DFT results

At the DFT (r2SCAN) level, Y2Ta3Ge4 in P21/c shows a unit cell volume of 335.0 Å³ and a number of formula units Z of 2.
According to DFT (r2SCAN), Hg4TiGeSe8 in C2 has a unit cell volume of 774.5 Å³ and a number of atoms in the cell of 28.
At the r²SCANh level, Ag23PbCdO4(PO4)7 in P1 shows a unit cell volume (Z = 1) of 886.4 Å³.
At the vdW-DF-cx level, LiAlSbNbO6 in Pm shows a unit cell volume (Z = 1) of 118.8 Å³.
According to DFT (r2SCAN), alpha-Sb5O7I has a unit cell volume (Z = 4) of 1040 Å³.
According to DFT (r2SCAN), Ti2NbMo2 in I4/mmm has a unit cell volume (Z = 2) of 164.7 Å³ and a volume per atom of 16.47 Å³.
At the LDA+U level, GdGaAl3 in I4mm shows a unit cell volume of 187.0 Å³, a number of atoms in the cell of 10 and a volume per atom of 18.70 Å³.
At the DFT (LDA) level, MgTiO3 perovskite in Pnma shows a unit cell volume of 191.0 Å³ and a number of formula units Z of 4.
According to DFT (LDA), zincblende SiC has a unit cell volume (Z = 4) of 81.11 Å³ and a volume per atom of 10.14 Å³.
According to HSE12s, Pb3Ge5 in Pmm2 has a unit cell volume of 234.0 Å³ and a number of atoms in the cell of 8.
According to DFT (r2SCAN), CuSi2BAs4 in I-4 has a unit cell volume of 298.1 Å³ and a number of formula units Z of 2.
According to LAK, Ba5(BO3)3F in Pnma has a unit cell volume of 1194 Å³, a number of formula units Z of 4 and a volume per atom of 16.59 Å³.
At the MACE-MPA-0 (machine-learned potential) level, NbNi4 in Imma shows a unit cell volume of 243.7 Å³, a number of atoms in the cell of 20 and a volume per atom of 12.19 Å³.
According to DFT-PBEsol, Lu2RuCoC2 in Pmmm has a unit cell volume of 85.69 Å³ and a number of atoms in the cell of 6.
At the r²SCAN+D3(BJ) level, S in C2/c shows a unit cell volume (8 atoms) of 196.2 Å³ and a volume per atom of 24.53 Å³.
At the PET-OMat-S (machine-learned potential) level, In5N2Sb3 in Imm2 (remark: doubtful: it relaxed to a cell whose proportions differ from the given one's by over 8%) shows a unit cell volume (20 atoms) of 485.0 Å³.
At the r²SCAN+rVV10 level, KCeCl5 in C2/c shows a unit cell volume (28 atoms) of 852.0 Å³ and a volume per atom of 30.43 Å³.
According to optB86b-vdW, WV2C2 in R-3m has a unit cell volume (hexagonal axes) of 161.1 Å³ and a number of atoms in the cell of 15.
At the r²SCAN+D3(BJ) level, SiI4 in I-43m (remark: doubtful: two programs disagree under rev-vdW-DF2) shows a unit cell volume of 497.4 Å³, a number of atoms in the cell of 10 and a volume per atom of 49.74 Å³.
According to WC, rocksalt HfN has a unit cell volume (Z = 4) of 91.86 Å³.
According to DFT-PBEsol, RbHgBiF6 in P312 has a unit cell volume of 190.8 Å³ and a number of atoms in the cell of 9.
According to DFT (r2SCAN), NbSi2 in Cmcm has a unit cell volume (Z = 4) of 180.2 Å³ and a volume per atom of 15.01 Å³.
According to rev-vdW-DF2, B2 YIr in Pm-3m has a unit cell volume of 39.62 Å³ and a number of formula units Z of 1.
According to DFT-PBE, SrCdSi3 in I4mm has a unit cell volume of 216.1 Å³, a number of atoms in the cell of 10 and a volume per atom of 21.61 Å³.
According to DFT (r2SCAN), Nb3TiC2N2 in Pmm2 has a unit cell volume (Z = 1) of 85.99 Å³.
At the r²SCAN+rVV10 level, Y2O2Te in I4/mmm shows a unit cell volume of 189.5 Å³ and a number of atoms in the cell of 10.
According to DFT (r2SCAN), perovskite-type RbNbO3 in Amm2 has a unit cell volume (Z = 2) of 137.9 Å³ and a volume per atom of 13.79 Å³.
At the DFT-PBE level, WMoAl10 in P312 shows a unit cell volume of 185.4 Å³, a number of formula units Z of 1 and a volume per atom of 15.45 Å³.
At the r²SCAN+U level, Na2NiAlO4 in P2/m shows a unit cell volume (8 atoms) of 76.96 Å³.
According to SCAN, chalcopyrite CuGaTe2 has a unit cell volume of 430.7 Å³ and a number of formula units Z of 4.
At the MEAM (force field) level, NiPd in P4mm shows a unit cell volume (Z = 3) of 78.07 Å³ and a volume per atom of 13.01 Å³.
At the PET-MAD-S 1.6 (machine-learned potential) level, Ga2ScAsS3 in Cm shows a unit cell volume of 342.3 Å³ and a number of formula units Z of 2.